With r2SCAN meta-GGA, we obtain for BeCdS₂ [Pna2₁] a largest linear electro-optic coefficient of 1.77 pm/V, a maximum n³r of 22.2 pm/V and a highest n³r normalized by the relative permittivity in the field direction of 2.44 pm/V.